Within EAM (force field), WPt2Co in Cmmm, No. 65 is found to have a highest zone-centre vibration of the computed cell of 217.8 cm⁻¹.

Within r2SCAN, CdZn2SeS2 in Cc, No. 9 is found to have a highest zone-centre vibration of the computed cell of 316.3 cm⁻¹ and an energy of mixing from CdZn2Se3 and CdZn2S3 in the Cc structure of 4.506 meV/atom.

Within HSE06, CuAgCdSiS2Te2 in C2, No. 5 is found to have a highest zone-centre vibration of the computed cell of 465.8 cm⁻¹ and an energy of mixing from Cu2CdSiS2Te2 and Ag2CdSiS2Te2 in the Fmm2 structure of 1.013 meV/atom.

Within PET-OMat-S (machine-learned potential), BaMgMnO4 in I4mm, No. 107 is found to have a highest zone-centre vibration of the computed cell of 683.8 cm⁻¹.